When VO<sub>2</sub>F (space group No. 9) is calculated with r²SCAN, the G is 42.5 GPa and the modulus of elasticity is 88.2 GPa.

When Zr<sub>2</sub>FeN (space group No. 194) is calculated with r²SCAN, the net spin moment is 0.30 μB per atom.